Calculated properties

Crystal & Space group & System & Method & Remark & Surface electron affinity (EA) [eV] \\
\hline
YBr$_{3}$ & R-3, no. 148 & two-dimensional (2D) nanosheet, 3-layer slab & HSE06+D3(BJ) & - & 3.1 \\
AgOF & C2/m, no. 12 & (010) face, slab thickness = 7.2 Å & HSE06 & doubtful & 5.3 \\